Simulation summary

compound  space group  functional  result
B$_{2}$NAs  P$\bar{6}$m2, No. 187  rev-vdW-DF2  cell volume V 53.73 Å³; number of formula units Z 1
Hg2SiGeSe2  Pc  PBEsol  volume of the conventional unit cell (12 atoms) 277.9 Å³